Computed values

When Hf-Si-Al-O-N glass (cation ratio Hf:Si:Al = 56:27:17, N/(N+O) = 0.06) is calculated with r2SCAN+rVV10 (remark: a learned potential made the glass; this method failed its lab check; its conductivities tend to be low), the κ_AF at 100 K is 0.347 W/(m K), the κ_AF at 150 K is 0.485 W/(m K), the κ_AF at 200 K is 0.592 W/(m K), the κ_AF at 250 K is 0.672 W/(m K), the κ_AF at 400 K is 0.811 W/(m K) and the κ_AF at 500 K is 0.857 W/(m K). We ran r2SCAN+rVV10 on Ge–Te–S glass (47 at.% Ge, 23 at.% Te and 30 at.% S) (remark: a learned potential made the glass; this method failed its lab check; its conductivities tend to be low) and found that its κ_AF at 100 K is 0.166 W/(m K), its κ_AF at 150 K is 0.179 W/(m K), its κ_AF at 200 K is 0.184 W/(m K), its κ_AF at 250 K is 0.187 W/(m K), its κ_AF at 400 K is 0.190 W/(m K) and its κ_AF at 500 K is 0.191 W/(m K). When amorphous Zr67La25Ta8 oxide is calculated with r2SCAN+rVV10 (remark: a learned potential made the glass; this method failed its lab check; its conductivities tend to be low), the κ_AF at 600 K is 1.03 W/(m K). When Si-Ca-O-N glass (cation ratio Si:Ca = 94:6, N/(N+O) = 0.27) is calculated with r2SCAN+rVV10 (remark: a learned potential made the glass; the cells have voids; this method failed its lab check; its conductivities tend to be low), the κ_AF at 100 K is 0.404 W/(m K), the κ_AF at 150 K is 0.590 W/(m K), the κ_AF at 200 K is 0.725 W/(m K), the κ_AF at 250 K is 0.825 W/(m K), the κ_AF at 400 K is 1.01 W/(m K) and the κ_AF at 500 K is 1.07 W/(m K). When Si0.62Ca0.38Ox glass is calculated with r2SCAN+rVV10 (remark: a learned potential made the glass; this method failed its lab check; its conductivities tend to be low), the κ_AF at 100 K is 0.439 W/(m K), the κ_AF at 150 K is 0.591 W/(m K), the κ_AF at 200 K is 0.690 W/(m K), the κ_AF at 250 K is 0.758 W/(m K), the κ_AF at 400 K is 0.875 W/(m K) and the κ_AF at 500 K is 0.916 W/(m K). When Ta0.74Hf0.26Ox glass is calculated with r2SCAN+rVV10 (remark: a learned potential made the glass; this method failed its lab check; its conductivities tend to be low), the κ_AF at 600 K is 0.855 W/(m K). We ran r2SCAN+rVV10 on Hf-La-O-N glass (cation ratio Hf:La = 57:43, N/(N+O) = 0.39) (remark: a learned potential made the glass; this method failed its lab check; its conductivities tend to be low) and found that its κ_AF at 600 K is 0.839 W/(m K). We ran r2SCAN+rVV10 on In–Ge–Se glass (11 at.% In, 19 at.% Ge and 70 at.% Se) (remark: a learned potential made the glass; this method failed its lab check; its conductivities tend to be low) and found that its κ_AF at 600 K is 0.148 W/(m K). We ran r2SCAN+rVV10 on Hf0.58Mg0.42Ox glass (remark: a learned potential made the glass; this method failed its lab check; its conductivities tend to be low) and found that its κ_AF at 100 K is 0.395 W/(m K), its κ_AF at 150 K is 0.566 W/(m K), its κ_AF at 200 K is 0.695 W/(m K), its κ_AF at 250 K is 0.788 W/(m K), its κ_AF at 400 K is 0.933 W/(m K) and its κ_AF at 500 K is 0.977 W/(m K). We ran r2SCAN+rVV10 on Hf-Si-Zr-O-N glass (cation ratio Hf:Si:Zr = 64:20:16, N/(N+O) = 0.12) (remark: a learned potential made the glass; this method failed its lab check; its conductivities tend to be low) and found that its κ_AF at 100 K is 0.371 W/(m K), its κ_AF at 150 K is 0.512 W/(m K), its κ_AF at 200 K is 0.619 W/(m K), its κ_AF at 250 K is 0.699 W/(m K), its κ_AF at 400 K is 0.831 W/(m K) and its κ_AF at 500 K is 0.874 W/(m K). When In–Sb–Se–S glass (9 at.% In, 27 at.% Sb, 54 at.% Se and 10 at.% S) is calculated with r2SCAN+rVV10 (remark: a learned potential made the glass; this method failed its lab check; its conductivities tend to be low), the κ_AF at 100 K is 0.154 W/(m K), the κ_AF at 150 K is 0.164 W/(m K), the κ_AF at 200 K is 0.168 W/(m K), the κ_AF at 250 K is 0.170 W/(m K), the κ_AF at 400 K is 0.173 W/(m K) and the κ_AF at 500 K is 0.173 W/(m K). When Al0.62Hf0.24Mg0.14Ox glass is calculated with r2SCAN+rVV10 (remark: a learned potential made the glass; this method failed its lab check; its conductivities tend to be low), the κ_AF at 600 K is 1.32 W/(m K). When amorphous Zr73Hf27 oxynitride with 49% N is calculated with r2SCAN+rVV10 (remark: a learned potential made the glass; this method failed its lab check; its conductivities tend to be low), the κ_AF at 100 K is 0.451 W/(m K), the κ_AF at 150 K is 0.628 W/(m K), the κ_AF at 200 K is 0.756 W/(m K), the κ_AF at 250 K is 0.847 W/(m K), the κ_AF at 400 K is 0.991 W/(m K) and the κ_AF at 500 K is 1.03 W/(m K). When Ge–Sb–Se glass (11 at.% Ge, 25 at.% Sb and 64 at.% Se) is calculated with r2SCAN+rVV10 (remark: a learned potential made the glass; this method failed its lab check; its conductivities tend to be low), the κ_AF at 600 K is 0.153 W/(m K). When SiAlPOx glass (Si:Al:P = 84:10:6) is calculated with r2SCAN+rVV10 (remark: a learned potential made the glass; the cells have voids; this method failed its lab check; its conductivities tend to be low), the κ_AF at 100 K is 0.439 W/(m K), the κ_AF at 150 K is 0.611 W/(m K), the κ_AF at 200 K is 0.732 W/(m K), the κ_AF at 250 K is 0.820 W/(m K), the κ_AF at 400 K is 0.979 W/(m K) and the κ_AF at 500 K is 1.04 W/(m K). When Si0.5La0.25Zr0.25Ox glass is calculated with r2SCAN+rVV10 (remark: a learned potential made the glass; this method failed its lab check; its conductivities tend to be low), the κ_AF at 100 K is 0.363 W/(m K), the κ_AF at 150 K is 0.491 W/(m K), the κ_AF at 200 K is 0.581 W/(m K), the κ_AF at 250 K is 0.646 W/(m K), the κ_AF at 400 K is 0.757 W/(m K) and the κ_AF at 500 K is 0.796 W/(m K). When silicon-boron-carbon-nitrogen glass (6 at.% Si, 77 at.% B, 12 at.% C and 5 at.% N, 1.938 g/cc) is calculated with r2SCAN+rVV10 (remark: a learned potential made the glass; this method failed its lab check; its conductivities tend to be low), the κ_AF at 600 K is 1.44 W/(m K). We ran r2SCAN+rVV10 on Nb0.58Ti0.27Ga0.15Ox glass (remark: a learned potential made the glass; this method failed its lab check; its conductivities tend to be low) and found that its κ_AF at 600 K is 1.00 W/(m K). We ran r2SCAN+rVV10 on Sn0.46In0.27Al0.16Zn0.11Ox glass (remark: a learned potential made the glass; this method failed its lab check; its conductivities tend to be low) and found that its κ_AF at 600 K is 0.941 W/(m K). We ran r2SCAN+rVV10 on TiBiOx glass (Ti:Bi = 85:15) (remark: a learned potential made the glass; this method failed its lab check; its conductivities tend to be low) and found that its κ_AF at 600 K is 1.27 W/(m K). We ran r2SCAN+rVV10 on silicon-boron-carbon-nitrogen glass (48 at.% Si, 17 at.% B, 24 at.% C and 11 at.% N, 2.721 g/cc) (remark: a learned potential made the glass; this method failed its lab check; its conductivities tend to be low) and found that its κ_AF at 600 K is 1.23 W/(m K). We ran r2SCAN+rVV10 on Ge–Se glass (22 at.% Ge and 78 at.% Se) (remark: a learned potential made the glass; this method failed its lab check; its conductivities tend to be low) and found that its κ_AF at 100 K is 0.118 W/(m K), its κ_AF at 150 K is 0.126 W/(m K), its κ_AF at 200 K is 0.130 W/(m K), its κ_AF at 250 K is 0.131 W/(m K), its κ_AF at 400 K is 0.134 W/(m K) and its κ_AF at 500 K is 0.134 W/(m K). When amorphous La2Hf2O7 is calculated with r2SCAN+rVV10 (remark: a learned potential made the glass; this method failed its lab check; its conductivities tend to be low), the κ_AF at 100 K is 0.416 W/(m K), the κ_AF at 150 K is 0.554 W/(m K), the κ_AF at 200 K is 0.651 W/(m K), the κ_AF at 250 K is 0.716 W/(m K), the κ_AF at 400 K is 0.815 W/(m K) and the κ_AF at 500 K is 0.843 W/(m K). We ran r2SCAN+rVV10 on Ge–As–Sb–Se glass (26 at.% Ge, 5 at.% As, 13 at.% Sb and 56 at.% Se) (remark: a learned potential made the glass; this method failed its lab check; its conductivities tend to be low) and found that its κ_AF at 100 K is 0.142 W/(m K), its κ_AF at 150 K is 0.151 W/(m K), its κ_AF at 200 K is 0.154 W/(m K), its κ_AF at 250 K is 0.156 W/(m K), its κ_AF at 400 K is 0.158 W/(m K) and its κ_AF at 500 K is 0.159 W/(m K). We ran r2SCAN+rVV10 on Ge–Sb–Se glass (44 at.% Ge, 17 at.% Sb and 39 at.% Se) (remark: a learned potential made the glass; this method failed its lab check; its conductivities tend to be low) and found that its κ_AF at 100 K is 0.176 W/(m K), its κ_AF at 150 K is 0.188 W/(m K), its κ_AF at 200 K is 0.193 W/(m K), its κ_AF at 250 K is 0.195 W/(m K), its κ_AF at 400 K is 0.198 W/(m K) and its κ_AF at 500 K is 0.198 W/(m K). We ran r2SCAN+rVV10 on Al-La-O-N glass (cation ratio Al:La = 54:46, N/(N+O) = 0.14) (remark: a learned potential made the glass; this method failed its lab check; its conductivities tend to be low) and found that its κ_AF at 600 K is 0.908 W/(m K). When Ge–Sb–Se glass (41 at.% Ge, 25 at.% Sb and 34 at.% Se) is calculated with r2SCAN+rVV10 (remark: a learned potential made the glass; this method failed its lab check; its conductivities tend to be low), the κ_AF at 100 K is 0.163 W/(m K), the κ_AF at 150 K is 0.172 W/(m K), the κ_AF at 200 K is 0.176 W/(m K), the κ_AF at 250 K is 0.178 W/(m K), the κ_AF at 400 K is 0.180 W/(m K) and the κ_AF at 500 K is 0.181 W/(m K). We ran r2SCAN+rVV10 on B0.544C0.456:H glass (32 at.% H, 2.208 g/cc) (remark: a learned potential made the glass; the glass is under strong stress; this method failed its lab check; its conductivities tend to be low) and found that its κ_AF at 100 K is 0.420 W/(m K), its κ_AF at 150 K is 0.721 W/(m K), its κ_AF at 200 K is 0.985 W/(m K), its κ_AF at 250 K is 1.20 W/(m K), its κ_AF at 400 K is 1.64 W/(m K) and its κ_AF at 500 K is 1.80 W/(m K). We ran r2SCAN+rVV10 on Si0.5Y0.32Al0.18Ox glass (remark: a learned potential made the glass; this method failed its lab check; its conductivities tend to be low) and found that its κ_AF at 600 K is 0.938 W/(m K). When amorphous As16Se84 is calculated with r2SCAN+rVV10 (remark: a learned potential made the glass; this method failed its lab check; its conductivities tend to be low), the κ_AF at 100 K is 0.130 W/(m K), the κ_AF at 150 K is 0.137 W/(m K), the κ_AF at 200 K is 0.139 W/(m K), the κ_AF at 250 K is 0.141 W/(m K), the κ_AF at 400 K is 0.142 W/(m K) and the κ_AF at 500 K is 0.143 W/(m K). When Si0.143B0.506N0.351:H glass (23 at.% H, 2.801 g/cc) is calculated with r2SCAN+rVV10 (remark: a learned potential made the glass; the glass is under strong stress; this method failed its lab check; its conductivities tend to be low), the κ_AF at 100 K is 0.439 W/(m K), the κ_AF at 150 K is 0.746 W/(m K), the κ_AF at 200 K is 1.01 W/(m K), the κ_AF at 250 K is 1.22 W/(m K), the κ_AF at 400 K is 1.64 W/(m K) and the κ_AF at 500 K is 1.79 W/(m K). When Si–O glass (93 at.% Si and 7 at.% O, 2.376 g/cc) is calculated with r2SCAN+rVV10 (remark: a learned potential made the glass; this method failed its lab check; its conductivities tend to be low), the κ_AF at 600 K is 0.788 W/(m K).